Calculations on GdMoO5 in P2_1/c, #14 with r²SCAN (remark: the magnetic order is undecided) yield a net magnetic moment of 0.0 μB per atom.

Calculations on Co3(P2O7)2 in P-1 with r²SCAN+U yield a net magnetic moment of 0.0 μB per atom.

With r²SCAN, we obtain for V4InGaC2 in P-6m2 a net magnetic moment of 0.0 μB per atom.

With GGA-PBEsol, we obtain for CoFe in Cmme, #67 (sheared by +2.25% between the [010] and [100] axes) a net magnetic moment of 2.1 μB per atom. Measurements on unstrained CoFe (Pm-3m) find a saturation moment per atom of 2.5 μB (0 K).

Calculations on Rb4Ce3US8 in R-3m, #166 with r²SCAN+rVV10 yield a net magnetic moment of 0.4 μB per atom.

Calculations on Cs16BrF15 in Fm-3m, #225 with r²SCAN yield a net magnetic moment of 0.0 μB per atom.

Calculations on Cu2CdGeTeS3 in Cm, #8 with r²SCAN yield a net magnetic moment of 0.0 μB per atom.

With r²SCAN-L, we obtain for B2 NiMn in Pm-3m, #221 a net magnetic moment of 2.2 μB per atom.

Calculations on Hf2Fe2In in P4/mbm with AM05 yield a net magnetic moment of 0.5 μB per atom.

With r²SCAN, we obtain for Fe5NiPt2 in Pbam a net magnetic moment of 2.0 μB per atom.

Calculations on Ti3V2Al3 in Immm with r²SCAN yield a net magnetic moment of 0.0 μB per atom.

With GGA-PBEsol, we obtain for the (11-20) surface of IrCo2Pt in R-3m (4.0 Å film) a net magnetic moment of 1.1 μB per atom.

With HISS, we obtain for MnGe4Te5 in I4 (remark: not the ground state) a net magnetic moment of 0.5 μB per atom.

Calculations on beta-MnS in F-43m, #216 with rev-vdW-DF2 (remark: in its own antiferromagnetic order) yield a net magnetic moment of 0.0 μB per atom.

Calculations on Cu3Zn3In in P2_1/m, #11 with r²SCAN yield a net magnetic moment of 0.0 μB per atom.

Calculations on BaCe2Se3 in P-3m1, #164 with r²SCAN+rVV10 yield a net magnetic moment of 0.0 μB per atom.